Calculated properties

tetragonal YMoSi [P4/nmm]; GGA-PBEsol; net magnetic moment 0.04 μB per formula unit
monoclinic CoVO3 [C2/m]; r²SCAN; magnetic moment 0.00 μB per formula unit